Crystal & Symmetry & System & Method & Remark & Result \\
\hline
Bi2O2Se & I4/mmm, tetragonal & O vacancy migration, ion charge: -2, path: the easiest & r2SCAN on a learned potential's paths & - & activation energy for migration 0.20 eV \\
Ca2PtO4 & Cmmm, orthorhombic & - & DFT-r2SCAN & - & C11 159 GPa; C12 59.9 GPa; C13 58.6 GPa; C22 214 GPa; C23 42.6 GPa; C33 279 GPa \\
Sr2CuIrO6 & I4/m & - & r2SCAN+U & - & formation enthalpy -1.90 eV atom⁻¹ \\
CoNiAl2 & Pmma, orthorhombic & (010) biaxial strain, ε_∥ = +2%, ε_⊥ = 0 & DFT-PBEsol & - & theoretical E_gap 0.00 eV \\
Rh3P3I5Br & P31m, trigonal & - & r2SCAN+D3(BJ) & - & V/N 25.2 A^3/atom \\
ZrNi6Ga & P4/mmm & - & DFT-r2SCAN & - & average interband dielectric loss factor ε″ over the 800–2500 nm band 41 \\
Ca3ScHf2P6 & C2/m & - & DFT-r2SCAN & - & free-carrier plasma energy without interband screening 2.74 eV; smallest principal value of unscreened ħω_p 2.10 eV; energy of the lowest plasmon mode 16.97 eV; solar absorptivity of the opaque material 61 %; T_vis of a 10 nm film 36 %; bandwidth of hyperbolic dispersion 0.00 eV \\
CsRe3Se4Br2 & P21/c, monoclinic & - & r2SCAN+rVV10 shifted to the HSE06 gap & - & n_∞ 2.71; optical permittivity ε_opt 7.36; refractive index at 589 nm 3.02; long-wavelength birefringence 0.160; refractive-index anisotropy at 589 nm 0.311; direct-transition absorption onset at α = 1 × 10⁴ cm⁻¹ 2.41 eV \\
MnPt2Ni4 & C2/m, monoclinic & - & DFT (LDA) & doubtful: it includes the strain energy of another functional's geometry & formation enthalpy 0.00 eV atom⁻¹ \\
TiTa2Ru5B2 & P4/mbm, tetragonal & - & DFT-r2SCAN & - & ε_2 at 3 eV excluding the intraband (Drude) term 31; ε_2 at 5 eV excluding the intraband (Drude) term 16 \\
non-crystalline Zn0.56Ga0.26Al0.1In0.08O1.22 & - & - & r2SCAN+rVV10 & a learned potential made the glass & volumetric mass density 5.250 g/cm³; Young modulus 94.882 GPa; average number of nearest neighbors per cation 4.364; average bond length 1.955 Å; formation energy -1.872 eV atom⁻¹ \\
Bi2Ti2O7 & Ima2, orthorhombic & - & DFT-r2SCAN & - & average electron effective mass 5.00 m_e \\